DFT results

Formula & Space group & Functional & Remark & Result \\
\hline
CaZrO3 & R-3 & GGA-PBE & - & volume of the conventional unit cell (hexagonal axes) 419.1 Å³; number of atoms in the cell 30 \\
YAlO3 & R-3c & r2SCAN+rVV10 & - & volume of the conventional unit cell (hexagonal axes, 30 atoms) 300.6 Å³ \\
LiAlPCl & R3m & PET-OMAD-S (machine-learned potential) & - & volume of the conventional unit cell (hexagonal axes) 258.6 Å³; number of atoms in the cell 12 \\
Tl2ReCl2Br4 & C2/m & r2SCAN+rVV10 & not the ground state & volume of the conventional unit cell 512.9 Å³; number of formula units Z 2 \\